Calculations on Cu2As (P4/nmm) with r2SCAN meta-GGA yield a median phonon energy weighted by contribution to the resistivity at 77 K of 11 meV.